First-principles data

formula	symmetry	functional	mean interband ε2 from 800 to 2500 nm
ThRh₂	P6₃/mmc	DFT (r2SCAN)	27
PaCo₃P	I4mm	DFT (r2SCAN)	41
Pd2ZrGa	Pmmn	DFT (r2SCAN)	26
Sc8Ni2Ir	C2/m	DFT (r2SCAN)	29
LiAcPt2Si2	P-3m1	DFT (r2SCAN)	24
Ta₃Al₂Si₄	C2	DFT (r2SCAN)	24
Nb₅Cu₄Ge₄	I4/m	DFT (r2SCAN)	38
La₂IrCl	R3̄m	r²SCAN+rVV10	15
TaRuBe	P6̄2m	DFT (r2SCAN)	13
Ti₄AuAlC₂	P6̄m2	DFT (r2SCAN)	36
Ti₆NiAl₂	P6̄2m	DFT (r2SCAN)	29
PdAu₃Zn₄	Pmma	DFT (r2SCAN)	18
BaAlSn	Pnma	DFT (r2SCAN)	20
LaNiCN	P4/nmm	DFT (r2SCAN)	18
Rh₃Bi₂As	Cmc2₁	DFT (r2SCAN)	40
CaYRhGe2	C2/m	DFT (r2SCAN)	22
YSc₂Pt₉	P4/mmm	DFT (r2SCAN)	20
ScPdAl₄	Cmcm	DFT (r2SCAN)	38
NdRuAsO	P4/nmm	DFT (r2SCAN)	4.2
Cu₃Au₅	Cmmm	DFT (r2SCAN)	17
AgAu₂SiTe₄	I4̄2m	r²SCAN+rVV10	8.3
Ti₃TaC₂As₂	P3m1	DFT (r2SCAN)	32
Y₂Au₃Ga₅	P4̄m2	DFT (r2SCAN)	27
Sc6GeAs2Te3	C2/m	DFT (r2SCAN)	4.9
LiCaGe	Pnma	DFT (r2SCAN)	21
Zr₂NiPt	P2₁/m	DFT (r2SCAN)	44
B2 LaMg	Pm-3m	DFT (r2SCAN)	32
ScNiBN	P4/nmm	DFT (r2SCAN)	10
Hf₆O	P3̄1m	DFT (r2SCAN)	32
LaNi2B2C	I4/mmm	DFT (r2SCAN)	12
MgRhSi3	Imm2	DFT (r2SCAN)	38
Pd8Cu2Se	Immm	DFT (r2SCAN)	52